formula & space group & functional & remark & result \\
\hline
Zr2ZnN & Cmcm & DFT-PBEsol & - & cell volume V (Z = 4) 243.4 Å³ \\
CaMnC & P4/nmm, #129 & DFT (r2SCAN) & - & volume of the unit cell 98.34 Å³; number of formula units Z 2 \\
FeNiB2 & Pmn21 & MACE-MPA-0 (machine-learned potential) & doubtful: it relaxed to a cell whose proportions differ from the given one's by over 8% & volume of the unit cell 63.29 Å³; number of atoms in the cell 8 \\
C₈HN₄O₂Rb & P2₁/c, #14 & r2SCAN+rVV10 & - & unit cell volume 839.7 Å³; number of formula units Z 4 \\
C15 ZrCo₂ & - & r2SCAN0 & - & volume of the unit cell 373.9 Å³; number of formula units Z 8 \\
La₂TiMnS₆ & Fm-3m, #225 & MACE-MPA-0 (machine-learned potential) & - & volume of the conventional unit cell 842.0 Å³; number of formula units Z 4; volume per atom 21.05 Å³ \\
K2Zn3SnP4 & Cm & DFT (r2SCAN) & - & unit cell volume 459.2 Å³; number of formula units Z 2 \\
LiTiF₃ & Pm-3m, #221 & DFT (r2SCAN) & - & conventional cell volume 47.85 Å³; number of formula units Z 1; volume per atom 9.570 Å³ \\
CuCd₂InSe₄ & I-42m, #121 & r2SCAN+rVV10 & - & unit cell volume (16 atoms) 419.7 Å³ \\
YCuSi & P6₃/mmc, #194 & r2SCAN+rVV10 & - & volume of the unit cell (Z = 2) 110.6 Å³; volume per atom 18.43 Å³ \\
Hg3Te2Se & Imm2 & r2SCAN+rVV10 & - & unit cell volume (Z = 2) 392.9 Å³ \\
Ga₅PAs₄ & Cm, #8 & TPSS & - & volume of the conventional unit cell 454.5 Å³; number of formula units Z 2 \\